Simulation summary

| Crystal | Symmetry | Theory | Deformation potential constant for holes [eV] |
|---|---|---|---|
| BaZnS2 | Pnma | strained cells' levels (r2SCAN, without spin-orbit coupling) | 3.4 |
| CdBe₂Se₃ | No. 43 | strained cells' levels (r2SCAN, without spin-orbit coupling) | 1.7 |
| Y₃ScO₆ | No. 148 | strained cells' levels (r2SCAN, without spin-orbit coupling) | 2.5 |
| ordered In₀.₇₅Ga₀.₂₅P | No. 215 | strained cells' levels (r2SCAN, without spin-orbit coupling) | 1.9 |